Simulation summary

formula & symmetry & theory & result \\
\hline
N₄YZr₃ & Pm-3m, No. 221 & r2SCAN meta-GGA & bulk modulus 239 GPa \\
Ga₃IrSr₃ & C2/m, No. 12 & r2SCAN meta-GGA & ρλ product along the least favorable axis 79.4 ×10⁻¹⁶ Ω m² \\
Br₅NiRb₂ & I4mm, No. 107 & DFT (PBEsol) & lowest Γ-point phonon frequency excluding acoustic modes (imaginary reported as negative) 28.93 cm⁻¹ \\
Ag₂Au₈Sc & C2/m, No. 12 & r2SCAN meta-GGA & mean Bader charge on scandium atoms 1.73 e; mean Bader charge on silver atoms 0.25 e; mean Bader charge on gold atoms -0.28 e \\